First-principles data

Q: What does r²SCAN give for delafossite SmCuO2?
A: The static dielectric constant κ is 11.

Task: estimate the r²SCAN result for Sc3Al3C2O5 in #194.
Answer: static dielectric constant κ 20

Task: estimate the r²SCAN+U and HSE06 result for Bi2NiAlO6 in #146.
Answer: static dielectric constant κ 31

Task: estimate the GGA-PBEsol result for CdPb5Se6 in C2/m (remark: doubtful).
Answer: static dielectric constant κ 107